Formula  Space group  Theory  Total energy per atom referenced to the zinc-blende (B3) structure [meV per atom]
SiC  P3m1  GFN1-xTB (tight binding)  16.78